Simulation summary

Formula	Symmetry	Theory	Result
ordered GaP0.75As0.25	R3m, no. 160	DFT-r2SCAN	unit-cell volume (hexagonal axes) 500.4 Å³; number of atoms in the cell 24; volume per atom 20.85 Å³
SrSi	Cmcm, no. 63	DFT-PBEsol	unit-cell volume (Z = 4) 214.4 Å³; volume per atom 26.80 Å³
Pb2PdCl6	P21/c, no. 14	r2SCAN+rVV10	unit-cell volume (18 atoms) 452.2 Å³
LaNiIn	P-62m	r2SCAN+rVV10	unit-cell volume 198.0 Å³; number of formula units Z 3; volume per atom 22.00 Å³
TiMn5Ga3Sn	Cm, no. 8	r2SCAN+rVV10	unit-cell volume 303.4 Å³; number of formula units Z 2
MoBr3	P63/mcm, no. 193	r2SCAN+U+rVV10	unit-cell volume 239.4 Å³; number of atoms in the cell 8; volume per atom 29.92 Å³
Sc2Ru3Cu3C2	P4mm, no. 99	DFT-PBE	unit-cell volume (Z = 1) 133.0 Å³; volume per atom 13.30 Å³
Zn6InGa8	R-3, no. 148	DFT-PBEsol	unit-cell volume (hexagonal axes, 45 atoms) 783.6 Å³; volume per atom 17.41 Å³
ordered In0.25Ga0.75Te0.75S0.25	Cm, no. 8	HSE06+D3	unit-cell volume 479.1 Å³; number of atoms in the cell 16
PdB	Pnma, no. 62	CHGNet 0.3.0 (machine-learned potential)	unit-cell volume (8 atoms) 85.98 Å³; volume per atom 10.75 Å³
Na2O	Fm-3m, no. 225	DFT-PBE	unit-cell volume (Z = 4) 175.0 Å³
CdZnGe2O6	R3, no. 146	DFT-PBE	unit-cell volume (hexagonal axes) 340.8 Å³; number of formula units Z 3